First-principles data

crystal & space group & functional & remark & result \\
\hline
NdAlGe (neodymium aluminum germanide) & I4₁md & LAK & - & unit cell volume 281.6 Å³; number of atoms in the cell 12 \\
Sr₃Ga₃Ge₂TaO₁₄ & P321 & DFT-HSE06 & - & unit cell volume (23 atoms) 313.9 Å³; volume per atom 13.65 Å³ \\
AgCuHgSnS₄ & I4̄ & DFT-r2SCAN & - & unit cell volume 366.7 Å³; number of atoms in the cell 16 \\
LaTeSe₂O & P4/nmm & N12 & - & unit cell volume (10 atoms) 232.8 Å³ \\
Ba₆SbP₅ & P31m & DFT-r2SCAN & - & unit cell volume (12 atoms) 423.3 Å³; volume per atom 35.28 Å³ \\
HgAuI3 & Cc & r2SCAN+rVV10 & - & unit cell volume 737.2 Å³; number of atoms in the cell 20 \\
Sr2Ca2Sb2Se & I4/mmm & MS1 & - & unit cell volume (14 atoms) 499.1 Å³ \\
O3-sodium cobalt oxide & R3̄m & SCAN & - & unit cell volume (hexagonal axes) 111.9 Å³; number of formula units Z 3 \\
intermetallic Ti₅IrZn₄ & P4/mmm & DFT-r2SCAN & - & unit cell volume (10 atoms) 151.2 Å³ \\
NbFe2Ni8 & C2/m & DFT-r2SCAN & - & unit cell volume 250.1 Å³; number of atoms in the cell 22; volume per atom 11.37 Å³ \\
Sc₂O₃ (scandium oxide) & R3̄c & DFT-r2SCAN & - & unit cell volume (hexagonal axes, 30 atoms) 349.8 Å³ \\
RbKZrCl₆ (rubidium potassium zirconium chloride) & I4̄ & WC & - & unit cell volume 523.0 Å³; number of formula units Z 2 \\
CaSnO₃ (calcium stannate) & P4/mbm & MACE-MPA-0 (machine-learned potential) & - & unit cell volume (Z = 2) 130.1 Å³; volume per atom 13.01 Å³ \\
intermetallic La₃AgSn₂ & Pnma & DFT-r2SCAN & - & unit cell volume (24 atoms) 756.5 Å³ \\
cubic Rb₃Bi & - & DFT-r2SCAN & - & unit cell volume (Z = 4) 729.9 Å³ \\
intermetallic V₃Ru & Immm & PET-OMAD-S (machine-learned potential) & - & unit cell volume 103.4 Å³; number of formula units Z 2 \\
Pt2Ni2GeSi3 & Pm & PET-OMat-S (machine-learned potential) & - & unit cell volume 112.5 Å³; number of formula units Z 1 \\
Al₂SbP & P4̄m2 & r2SCAN+rVV10 & - & unit cell volume 97.96 Å³; number of atoms in the cell 4; volume per atom 24.49 Å³ \\
Cs2Pt3S4 & Fmmm & DFT-PBE & - & unit cell volume 1050 Å³; number of formula units Z 4 \\
BaB₂SiSe₆ & P1 & DFT-r2SCAN & - & unit cell volume (10 atoms) 228.4 Å³ \\
TiW2 & Fmmm & DFT-r2SCAN & - & unit cell volume (Z = 4) 191.9 Å³; volume per atom 15.99 Å³ \\
LuMgTiH7 & R-3m & r2SCAN+rVV10 & - & unit cell volume (hexagonal axes, 60 atoms) 494.4 Å³ \\
EuMn₂CSi & Cmcm & PBE+U & - & unit cell volume (Z = 4) 293.6 Å³ \\
LiNbO3-type ZnTiO3 & R3c & DFT-r2SCAN & - & unit cell volume (hexagonal axes) 307.5 Å³; number of atoms in the cell 30; volume per atom 10.25 Å³ \\
NaTi₃Se₆ (sodium titanium selenide) & P3̄m1 & GFN1-xTB (tight binding) & doubtful: it relaxed to a cell whose proportions differ from the given one's by over 8% & unit cell volume (Z = 1) 180.3 Å³ \\
intermetallic Mn₃Ni & I4/mmm & DFT-PBEsol & - & unit cell volume 169.7 Å³; number of formula units Z 4 \\
intermetallic WAu₂Ag & P4/mmm & r2SCAN+SOC & - & unit cell volume (4 atoms) 66.78 Å³; volume per atom 16.70 Å³ \\
InGeBO₅ & C2/c & DFT-r2SCAN & - & unit cell volume (32 atoms) 301.4 Å³; volume per atom 9.420 Å³ \\
intermetallic ZrTiCu & I4mm & DFT (LDA) & - & unit cell volume 97.51 Å³; number of formula units Z 2; volume per atom 16.25 Å³ \\
Li4Mn3O6 & P1 & PBE+U & - & unit cell volume 276.6 Å³; number of formula units Z 2; volume per atom 10.64 Å³ \\
intermetallic NiPtPd₈Bi₂ & C2/m & DFT-PBEsol & - & unit cell volume (24 atoms) 377.2 Å³ \\
Ti₃O₅ (trititanium pentoxide) & P1̄ & r2SCAN+U & - & unit cell volume 350.4 Å³; number of formula units Z 4; volume per atom 10.95 Å³ \\